At the r2SCAN+rVV10 level, TlI2Br6 (space group C2/c, monoclinic) shows a centroid of the occupied Br 4p PDOS (EF = 0) of -1.95 eV.

According to DFT (r2SCAN), Mg7Zn2Ga2 (space group C2/m, monoclinic) has a per-atom electron population of the occupied Zn(3d) states of 10, a centroid of the occupied Zn 3d PDOS (EF = 0) of -7.71 eV, a per-atom electron population of the occupied Ga(4s) states of 1.7, a centroid of the occupied Ga 4s PDOS (EF = 0) of -6.24 eV, a per-atom electron population of the occupied Ga(4p) states of 3.4 and a centroid of the occupied Ga 4p PDOS (EF = 0) of -2.90 eV.